Computed values

Within r2SCAN, monoclinic Fe$_{2}$P$_{3}$S (Pm) is found to have a stiffness matrix element C$_{46}$ of -1.5 GPa.
Within r2SCAN, monoclinic Ta$_{2}$Nb$_{5}$ (C2/m) is found to have a stiffness matrix element C$_{46}$ of -11.0 GPa.
tetragonal Mn$_{7}$InN$_{2}$ (P4/mmm) was studied in r2SCAN, where its stiffness matrix element C$_{11}$ equals 210 GPa, its stiffness matrix element C$_{12}$ equals 64.2 GPa, its stiffness matrix element C$_{13}$ equals 53.6 GPa, its stiffness matrix element C$_{33}$ equals 208 GPa, its stiffness matrix element C$_{44}$ equals 64.3 GPa and its stiffness matrix element C$_{66}$ equals 74.0 GPa.
TaRh2Ir (P4/mmm) was studied in r2SCAN, where its stiffness matrix element C$_{11}$ equals 491 GPa, its stiffness matrix element C$_{12}$ equals 230 GPa, its stiffness matrix element C$_{13}$ equals 209 GPa, its stiffness matrix element C$_{33}$ equals 493 GPa, its stiffness matrix element C$_{44}$ equals 223 GPa and its stiffness matrix element C$_{66}$ equals 231 GPa.
Within r2SCAN, monoclinic Ti$_{3}$Ga$_{7}$ (C2/m) is found to have a stiffness matrix element C$_{44}$ of 81.4 GPa, a stiffness matrix element C$_{55}$ of 69.0 GPa, a stiffness matrix element C$_{66}$ of 65.0 GPa, a stiffness matrix element C$_{15}$ of 6.5 GPa, a stiffness matrix element C$_{25}$ of 1.0 GPa and a stiffness matrix element C$_{35}$ of -9.6 GPa.
Within r2SCAN, tetragonal Ti$_{4}$NbN$_{4}$ (I4/m) is found to have a stiffness matrix element C$_{11}$ of 510 GPa, a stiffness matrix element C$_{12}$ of 156 GPa, a stiffness matrix element C$_{13}$ of 146 GPa, a stiffness matrix element C$_{33}$ of 465 GPa, a stiffness matrix element C$_{44}$ of 135 GPa and a stiffness matrix element C$_{66}$ of 165 GPa.
Within r2SCAN, Ag3In2(PO4)3 (C2/c) is found to have a stiffness matrix element C$_{46}$ of -3.0 GPa.
Within r2SCAN+U, Fe(VO)2(PO4)2 (P21/c) is found to have a stiffness matrix element C$_{11}$ of 265 GPa, a stiffness matrix element C$_{12}$ of 78.2 GPa, a stiffness matrix element C$_{13}$ of 72.7 GPa, a stiffness matrix element C$_{22}$ of 179 GPa, a stiffness matrix element C$_{23}$ of 69.2 GPa and a stiffness matrix element C$_{33}$ of 103 GPa.